Calculations on SrAg$_{2}$Al$_{3}$ in P6/mmm with HSE yield a density of states within about 0.2 eV of the Fermi level of 0.252 states/eV per atom.
With r²SCAN+rVV10 with HSE06 band edges, we obtain for a fcc Pt(110) contact on tetragonal Si$_{3}$Ge(112) [diamond structure (110)] (remark: this method failed a lab check: a barrier's change between two metals on one substrate) an electron barrier of 0.592 eV and a hole barrier of 0.233 eV.
With HSE06 + spin-orbit coupling, we obtain for BaSr$_{3}$Bi$_{2}$O in I4mm a undoped Seebeck coefficient with scattering by density of states (600 K) of -188 μV/K and a undoped Seebeck coefficient with scattering by density of states (900 K) of -120 μV/K.
Calculations on Al on Hf's site next to La on Hf's site in monoclinic HfO2 in P21/c with HSE (remark: the host may rearrange around Al_Hf–La_Hf(+1); a lower state of Al_Hf–La_Hf(+1) may be missing) yield a net spin moment (charge +1) of 1 μB.
Calculations on K$_{2}$GaNp$_{3}$O$_{12}$ in C2/m with r²SCAN yield a nearest neighbours (Np–O) of 1.91 Å, a nearest neighbours (Ga–O) of 1.95 Å and a nearest neighbours (K–O) of 2.83 Å.
With GGA-PBEsol, we obtain for AlGaSSe$_{2}$ in Cc a mean electronic relative permittivity of 5.354 and a long-wavelength refractive index (mean over directions) of 2.314.
With r²SCAN, we obtain for the (101) surface of chalcopyrite MgSiAs2 in I-42d (ending in half a plane of As over Mg, from the bulk band edges) a surface electron affinity of 3.3 eV.
With r²SCAN+rVV10 with HSE06 band edges, we obtain for a bcc Nb(110) contact on orthorhombic SrZrO$_{3}$(010), coincidence cell 2 (remark: this method failed a lab check: a barrier's change between two metals on one substrate) an electron barrier of 1.36 eV and a hole barrier of 3.94 eV.
In experiments on unstrained TiO2 (phase not stated), the band gap is 3.2 eV. With MGGAC, we obtain for ramsdellite titanium(IV) oxide in Pnma (ε$_{biax}$ = +2% in the (100) plane) a calculated band gap of 3.1 eV.
With r²SCAN, we obtain for MnPaO$_{5}$ in C2/c a mean Bader charge (Mn) of 2.08 e, a mean Bader charge (Pa) of 3.03 e and a mean Bader charge (O) of -1.02 e.
With r²SCAN, we obtain for WPt$_{5}$ in R32 a density of states within about 0.2 eV of the Fermi level of 0.830 states/eV per atom, a Drude plasma energy (mean over directions) of 3.427 eV, a Drude plasma energy (in the basal plane) of 3.518 eV, a Drude plasma energy (along c) of 3.239 eV, a resistivity times mean free path, ρλ (mean over directions) of 13.17 10⁻¹⁶ Ω m² and a resistivity times mean free path, ρλ (in the basal plane) of 12.97 10⁻¹⁶ Ω m².
With r²SCAN+rVV10 with HSE06 band edges, we obtain for a chromium-on-silicon substitution (CrSi) in orthorhombic silicon(IV) selenide (remark: further charges may be stable) an emission width at 300 K (electron capture at charge 0) of 0.31 eV.
Calculations on RbNa$_{7}$Co$_{2}$O$_{6}$ in C2/m with r²SCAN+U yield a mean on site force constant (Rb) of 29 N/m, a mean on site force constant (Na) of 68 N/m, a mean on site force constant (Co) of 225 N/m and a mean on site force constant (O) of 140 N/m.
With r²SCAN shifted to the HSE06 gap, we obtain for FrCmO2 in P63/mmc an onset of direct absorption at 1 per μm of 3.44 eV, a calculated onset above band gap of 0.12 eV, an onset of direct absorption at 10 per μm of 4.41 eV, a direct absorption at 589 nm of 0.00 per μm and an efficiency of an ideal solar cell 0.5 μm thick by direct absorption of 1.6 %.
With r²SCAN, we obtain for Co$_{3}$CuAl$_{2}$ in P4mm (ε$_{biax}$ = -3% in the (001) plane) a lowest optical phonon at the zone centre (negative if imaginary) of 140.8 cm⁻¹.
Calculations on CaScMg$_{4}$ in F-43m with r²SCAN yield a formation energy of 0.0 eV per atom.
Calculations on Sc$_{4}$Zn$_{3}$Ge in R-3m with r²SCAN yield a shear modulus of 46.7 GPa, a Young's modulus of 118 GPa, a Poisson ratio of 0.27, a density of 5.06 g/cm³, a hydrostatic bulk modulus of 84.4 GPa and a universal anisotropy index of 1.6.
Calculations on LuScIn in P6$_{3}$/mmc with r²SCAN yield a site moments (Lu) of 0.21 μB, a site moments (Sc) of 0.26 μB and a site moments (In) of -0.04 μB.
With r²SCAN, we obtain for CaPO3 in P21/c a bulk over shear modulus of 1.64, a longitudinal sound speed of 4.90 km/s, a transverse sound speed of 2.84 km/s, a mean sound speed of 3.15 km/s, a Debye temperature of 378 K and a minimum lattice thermal conductivity of 0.95 W/(m K).
With r²SCAN, we obtain for Na$_{2}$Pt(BO$_{3}$)$_{2}$ in R-3 a volume of 10 Å³ per atom.
With r²SCAN+rVV10, we obtain for C$_{8}$H$_{16}$CuN$_{8}$Ni in P-1 an effective density of valence states at 300 K of 1e+21 per cm³, a distance to the next valence band of its spin of 0.77 eV and a distance to the valence top of the other spin of 0.42 eV.
Calculations on YCuSb2 in P4/nmm with r²SCAN, for the best-conducting or the mean polarisation (remark: above a zero of ε1 at 2.08 eV that is too damped to count) yield an energy of the lowest plasmon for the best-conducting or the mean polarisation of 15.15 eV.
Calculations on MnRu$_{3}$As$_{8}$ in P2/m with r²SCAN yield a density of 7.77 g/cm³, an energy above competing phases of 20 meV/atom, a cohesive energy of 4.15 eV/atom and a states at Fermi level of 0.09 per eV per atom.
Calculations on K$_{2}$F$_{13}$ in P-1 with r²SCAN yield an electrons per atom (filled shells, K 3p) of 6.0, a band centre from the valence band top (filled shells, K 3p) of -9.79 eV, an electrons per atom (filled shells, F 2p) of 5.1 and a band centre from the valence band top (filled shells, F 2p) of -2.94 eV.
Calculations on CdP$_{6}$N$_{12}$H$_{4}$ in Cmce with r²SCAN yield a calculated band gap of 4.7 eV.
With r²SCAN+U, we obtain for K$_{4}$Ce$_{3}$VO$_{8}$ in R-3m a field gradient Vzz (V) of 0.03 ×10²¹ V/m².
With r²SCAN, we obtain for tristrontium tungstate in R-3 a nearest neighbours (W–O) of 1.93 Å and a nearest neighbours (Sr–O) of 2.46 Å.
With GGA-PBEsol, we obtain for Y$_{2}$PtCu in Fm-3m a formation energy of -0.7 eV per atom.
Calculations on LaNi$_{5}$Al$_{7}$ in Imm2 with r²SCAN yield a reflectance (450 nm) of 51 %, a reflectance (550 nm) of 48 %, a reflectance (633 nm) of 51 % and a reflectance (650 nm) of 52 %.
Calculations on a Ga(010)/Si$_{3}$N$_{4}$(10−10) (β-silicon nitride type) stack with r²SCAN+rVV10 yield a spacing of 2.01 Å.
Calculations on a cementite-type Cr$_{3}$C(010)/trigonal Se(10-10) stack with r²SCAN+rVV10 yield a shortest distance across of 2.36 Å and an interface dipole of -0.18 eV.
Calculations on Ti2Mn2CoRhSi2 in P-4m2 with r²SCAN yield a mean Bader basin volume (Ti) of 8.6 Å³, a mean Bader basin volume (Mn) of 11.8 Å³, a mean Bader basin volume (Co) of 12.9 Å³, a mean Bader basin volume (Rh) of 16.6 Å³ and a mean Bader basin volume (Si) of 12.9 Å³.